DFT results

| compound | symmetry | theory | result |
|---|---|---|---|
| W2NbB4 | Immm | r²SCAN, with independent particles | film's extinction coefficient k at 365 nm 2.43; film's refractive index n at 365 nm 2.15 |
| ZnIn4Ga5 | C2 | r²SCAN | reflectance (450 nm) 87 %; reflectance (550 nm) 87 %; reflectance (633 nm) 87 %; reflectance (650 nm) 87 % |